formula & space group & method & result \\
\hline
CaMg2Bi2 & P-3m1 & LDA & unit cell volume (5 atoms) 143.6 Å³ \\
CeFeGe3 & I4mm & HSE06 & unit cell volume (Z = 2) 175.1 Å³ \\